Calculated properties

At the DFT (r2SCAN) level, Ba2C (space group P2_1/c) shows a highest magnetic moment on any atom of 0.61 μ_B, a saturation magnetization of 0.00 T, a Fermi-level spin polarization magnitude of 0.00 % and an E(lowest non-FM order) − E(FM) of -8.5 meV per magnetic atom.
According to DFT (r2SCAN), NiCo2S4 (nickel cobalt sulfide) (space group C2/m) has a highest magnetic moment on any atom of 1.11 μ_B, a saturation magnetization of 0.00 T, a Fermi-level spin polarization magnitude of 0.00 % and an E(lowest non-FM order) − E(FM) of -78 meV per magnetic atom.